- ClFOSn2 (space group Cmme): DFT (r2SCAN) CBM effective mass 0.36 mₑ